1. AsNi₅Si (space group No. 123), uniaxial strain ε = +0.5% along [001]: r2SCAN meta-GGA lowest optical-branch frequency at the BZ center (negative for an imaginary mode) 148.1 cm-1
2. KCr(C₂O₄)₂·2H₂O (space group No. 12): r2SCAN+U rate of change of the band gap with pressure -38.1 meV/GPa, computed dE_g/d ln V 0.74 eV, volume dependence of the magnetic moment, ∂ln m/∂ln V 0.02, bulk modulus 19.3 GPa
3. IrSbSe4 (space group C2/m), at 300 K: r2SCAN+rVV10 lattice thermal conductivity κL of an individual 100 nm crystallite along the a axis 3.2 W/(m K), grain-interior phonon thermal conductivity parallel to b at 100 nm grain size 14 W/(m K), phonon thermal conductivity in the c direction inside one 100 nm grain 12 W/(m K)
4. AcCrO₆Te (space group No. 149): HSE06 hybrid DFT computed lowest direct bandgap 4.17 eV, computed electronic band gap Eg with SOC included 4.10 eV